| crystal | symmetry | system | theory | result |
|---|---|---|---|---|
| HfLi2AgAuHg | Pc | SL with (m, n) = (2, 2) | PET-MAD-S 1.6 (machine-learned potential) | G_VRH 14.88 GPa; aggregate Young's modulus Y (VRH) 41.11 GPa; Voigt-Reuss-Hill Poisson ratio ν_VRH 0.381; polycrystalline longitudinal elastic wave velocity vl 2.676 km/s; aggregate shear-wave velocity VS 1.174 km/s; elastic Debye temperature θD 150.9 K |
| Zn3GaAlSe6 | R3 | Al-on-Ga antisite defect, in the growth regime where the defect forms most readily | r²SCAN with HSE06 band edges | energy of formation for net charge +1 with the electron chemical potential at the VBM -0.12 eV; energy of formation for net charge 0 with the electron chemical potential at the VBM -0.02 eV; energy of formation for net charge -1 with the electron chemical potential at the VBM 2.87 eV; energy of formation for net charge -2 with the electron chemical potential at the VBM 5.51 eV |
| LuBiO2 | R-3m | N at an interstitial site | r2SCAN meta-GGA | binding energy of an extra nitrogen atom to the host lattice -1.20 eV; volume change on inserting one N atom 2.7 Å³; difference in total cell magnetic moment (with minus without one interstitial N atom) 0.00 μ_B |
| Ba5SrNd2Fe4O15 | Cc | - | r²SCAN+U+rVV10 | shear modulus 52 GPa; modulus of elasticity in tension 132 GPa |
| Mn2VI6 | Pnnm | - | r²SCAN+U+rVV10 | largest atomic magnetic moment 4.62 μ_B; Js 0.00 T; min(E_non-FM) − EFM -9 meV per magnetic atom |
| Sc0.25In0.75TaO4 | P2/c | disordered solid solution | HSE06 hybrid DFT | calculated energy band gap 5.38 eV |
| B2CSe | I-42d | - | GGA-PBEsol | B0 200 GPa |
| Mg3Zn2SSe4 | C2 | - | GGA-PBEsol | hole effective mass mh* harmonically averaged over directions 0.410 m_e; G_VRH 19.75 GPa; aggregate Young's modulus Y (VRH) 53.05 GPa; highest phonon frequency at q = 0 for the cell used in the calculation 328.0 cm-1; energy of mixing ΔE_mix (reference states: Zn5SSe4 and Mg5SSe4, both in space group I-4) 12.75 meV per atom; Voigt-Reuss-Hill Poisson ratio ν_VRH 0.343 |